First-principles data

Compound; Space group; Case; experiment; Method; Remark; Result
Zn2Pt2W3MoS16; Cmm2; -; -; r2SCAN+rVV10; -; theoretical bandgap energy 0.99 eV
MnOs2Al3Ge2; P4/mmm; -; -; DFT-r2SCAN; -; "density ρ 9.96 g/cm³; formation energy with respect to competing phases 96 meV atom⁻¹; cohesion energy 5.06 eV/atom; density of states at the Fermi level 0.21 per eV per atom"
BiMn2O6; P-31m; -; -; DFT-r2SCAN; "without scattering by electrons or spins; metallic, and in good metals electrons carry most of the heat; the lattice part leaves out scattering by electrons, so may be too high"; "lattice thermal conductivity along the a axis at 300 K from the Boltzmann transport equation with r2SCAN 9.93 W m⁻¹ K⁻¹; κL along b at 300 K (r2SCAN, phonon BTE) 9.93 W m⁻¹ K⁻¹; κph ∥ c (300 K, BTE, r2SCAN) 6.46 W m⁻¹ K⁻¹; isotope-pure κph at T = 300 K, averaged over directions (BTE, r2SCAN) 8.78 W m⁻¹ K⁻¹; largest principal value of the r2SCAN BTE lattice thermal conductivity tensor at 300 K 9.93 W m⁻¹ K⁻¹"
C11H9ClN4OS2; P-1; -; -; r2SCAN+rVV10; -; theoretical bandgap energy 2.87 eV
Li2ZnSnS4; I-4; against: ZnS; Li2ZnSnS4 (phase not stated): band gap 2.87 eV; G0W0 from r2SCAN; -; theoretical Eg^G₀W₀ 3.95 eV
F-43m BAs(110) on P3221 SiO2(01-11); -; -; -; r2SCAN+rVV10 with HSE06 band edges; -; "valence-band offset (BAs minus SiO2) 3.61 eV; conduction-band offset (BAs minus SiO2) -2.50 eV"
Ti6PdAs2; P-62m; -; -; DFT-r2SCAN; metallic, and in good metals electrons carry most of the heat; "κel at 300 K from the Wiedemann–Franz relation 12 W m⁻¹ K⁻¹; Pugh's ductility index (B/G) 1.97; speed of longitudinal sound waves 6.30 km/s; transverse sound velocity 3.47 km/s; mean sound velocity vm 3.86 km/s; characteristic Debye temperature Θ 455 K; minimum lattice thermal conductivity 1.1 W m⁻¹ K⁻¹"
Ca2ZnGe2; C2/m; -; -; DFT-r2SCAN; -; "44 component of the elastic stiffness tensor in Voigt notation 43.9 GPa; 55 component of the elastic stiffness tensor in Voigt notation 44.0 GPa; 66 component of the elastic stiffness tensor in Voigt notation 38.7 GPa; 15 component of the elastic stiffness tensor in Voigt notation -0.3 GPa; 25 component of the elastic stiffness tensor in Voigt notation 5.7 GPa; 35 component of the elastic stiffness tensor in Voigt notation -2.4 GPa"